Calculated properties

At the r²SCAN+rVV10 level, Pd2RhTe6 in C2/m, no. 12 shows a mean Bader charge (Pd) of -0.17 e, a mean Bader charge (Rh) of -0.18 e and a mean Bader charge (Te) of 0.08 e.
At the r2SCAN level, Mn3Rh3Pt2 in Cmmm, no. 65 shows a mean Bader charge (Mn) of 0.90 e, a mean Bader charge (Rh) of -0.33 e and a mean Bader charge (Pt) of -0.85 e.
According to r2SCAN, ordered Mg0.5Cd0.5O in I-42d, no. 122 has a mean Bader charge (Mg) of 1.73 e, a mean Bader charge (Cd) of 1.17 e and a mean Bader charge (O) of -1.45 e.
At the r2SCAN level, BaAg6Zn6 in Immm, no. 71 shows a mean Bader charge (Ba) of 1.21 e, a mean Bader charge (Ag) of -0.24 e and a mean Bader charge (Zn) of 0.04 e.
At the r2SCAN level, Ca2CuSn3 in Pmm2, no. 25 shows a mean Bader charge (Ca) of 1.42 e, a mean Bader charge (Cu) of -0.53 e and a mean Bader charge (Sn) of -0.77 e.
According to r2SCAN, ordered Mg0.25Zn0.75S in Pm, no. 6 has a mean Bader charge (Mg) of 1.67 e, a mean Bader charge (Zn) of 0.97 e and a mean Bader charge (S) of -1.15 e.
At the r2SCAN level, GdHTe in P-6m2, no. 187 shows a mean Bader charge (Gd) of 1.74 e, a mean Bader charge (H) of -0.62 e and a mean Bader charge (Te) of -1.12 e.
At the r²SCAN+rVV10 level, ordered Cs0.25K0.25Na0.5I in P2/m, no. 10 shows a mean Bader charge (Cs) of 0.79 e, a mean Bader charge (K) of 0.83 e, a mean Bader charge (Na) of 0.87 e and a mean Bader charge (I) of -0.84 e.
According to r2SCAN, V2Ga in Pnma has a mean Bader charge (V) of 0.49 e and a mean Bader charge (Ga) of -0.99 e.
According to r2SCAN, Sc4TiRu5 in P4/mmm, no. 123 has a mean Bader charge (Sc) of 1.48 e, a mean Bader charge (Ti) of 1.43 e and a mean Bader charge (Ru) of -1.47 e.
According to r2SCAN, HgPdRh2O6 in Cmmm, no. 65 has a mean Bader charge (Hg) of 1.04 e, a mean Bader charge (Pd) of 1.02 e, a mean Bader charge (Rh) of 1.63 e and a mean Bader charge (O) of -0.89 e.
According to r2SCAN, SmAsS in Pnma has a mean Bader charge (Sm) of 1.85 e, a mean Bader charge (As) of -0.54 e and a mean Bader charge (S) of -1.31 e.
At the r2SCAN level, trirutile magnesium ditantalate shows a mean Bader charge (Mg) of 1.77 e, a mean Bader charge (Ta) of 3.07 e and a mean Bader charge (O) of -1.32 e.
According to r2SCAN, CrRuIr6 in P4/mmm, no. 123 has a mean Bader charge (Cr) of 1.14 e, a mean Bader charge (Ru) of 0.40 e and a mean Bader charge (Ir) of -0.26 e.
At the r²SCAN+rVV10 level, CsAuSe in Cmcm, no. 63 shows a mean Bader charge (Cs) of 0.80 e, a mean Bader charge (Au) of -0.17 e and a mean Bader charge (Se) of -0.63 e.
According to r2SCAN, Y2Ti2Si2C in I4/mmm has a mean Bader charge (Y) of 1.61 e, a mean Bader charge (Ti) of 1.43 e, a mean Bader charge (Si) of -2.04 e and a mean Bader charge (C) of -2.02 e.
At the r2SCAN level, Ba2SnF8 in C2/m, no. 12 shows a mean Bader charge (Ba) of 1.75 e, a mean Bader charge (Sn) of 2.85 e and a mean Bader charge (F) of -0.79 e.
At the r2SCAN level, ordered Mg0.75Zn0.25 in Cmcm, no. 63 shows a mean Bader charge (Zn) of -3.12 e.
At the r2SCAN level, wadeite-type Rb2TiSi3O9 shows a mean Bader charge (Rb) of 0.88 e, a mean Bader charge (Ti) of 2.47 e, a mean Bader charge (Si) of 3.32 e and a mean Bader charge (O) of -1.58 e.
According to r2SCAN, Pd2RhSe2 in Ibam, no. 72 has a mean Bader charge (Pd) of 0.10 e, a mean Bader charge (Rh) of 0.08 e and a mean Bader charge (Se) of -0.14 e.
At the r²SCAN+rVV10 level, baria in P6_3/mmc, no. 194 shows a mean Bader charge (Ba) of 1.47 e and a mean Bader charge (O) of -1.47 e.
At the r²SCAN+U level, RbNaNpBr6 in P-31c, no. 163 shows a mean Bader charge (Rb) of 0.88 e, a mean Bader charge (Na) of 0.88 e, a mean Bader charge (Np) of 2.20 e and a mean Bader charge (Br) of -0.66 e.
According to r2SCAN, Y5Tc2O12 in C2/m has a mean Bader charge (Y) of 2.25 e, a mean Bader charge (Tc) of 2.13 e and a mean Bader charge (O) of -1.29 e.
According to r2SCAN, Sr2IO6 in P4/mnc, no. 128 has a mean Bader charge (Sr) of 1.68 e, a mean Bader charge (I) of 3.64 e and a mean Bader charge (O) of -1.17 e.